Computed values

crystal	symmetry	functional	result
Na3VCl6	C2	r2SCAN+U+rVV10	unit cell volume 474.0 Å³; number of atoms in the cell 20; volume per atom 23.70 Å³
Zr₂HfTaC₂N₂	C2/m, monoclinic	SevenNet-0 (machine-learned potential)	unit cell volume 388.2 Å³; number of formula units Z 4
MoSe₃	P6₃22, hexagonal	SG4	unit cell volume (Z = 2) 177.4 Å³
TiNiSi₄	Amm2, orthorhombic	DFT-PBEsol	unit cell volume 156.9 Å³; number of formula units Z 2; volume per atom 13.07 Å³